First-principles data

| crystal | space group | theory | result |
|---|---|---|---|
| VMn$_2$ | I4/mmm | optB88-vdW | cell volume V (6 atoms) 68.95 Å³ |
| inverse spinel diiron nickel tetraoxide | Imma | r2SCANh | cell volume V (Z = 4) 286.7 Å³ |
| H-phase Ti$_2$AlC | - | r2SCAN-L | cell volume V 110.3 Å³; number of formula units Z 2; volume per atom 13.79 Å³ |
| Ac$_3$ZrSb$_3$Te$_2$ | P6$_3$/mcm | r2SCAN+rVV10 | cell volume V 573.5 Å³; number of atoms in the cell 18; volume per atom 31.86 Å³ |
| CsCdI2Br | Fmmm | MACE-MPA-0 (machine-learned potential) | cell volume V 1655 Å³; number of atoms in the cell 40 |
| AlAg | C2/m | EAM (force field) | cell volume V 133.6 Å³; number of atoms in the cell 8 |
| CaZrSb2 | P-3m1 | DFT (r2SCAN) | cell volume V 115.4 Å³; number of atoms in the cell 4 |
| W$_3$Mo | R-3m | DFT (PBEsol) | cell volume V (hexagonal axes) 187.2 Å³; number of formula units Z 3 |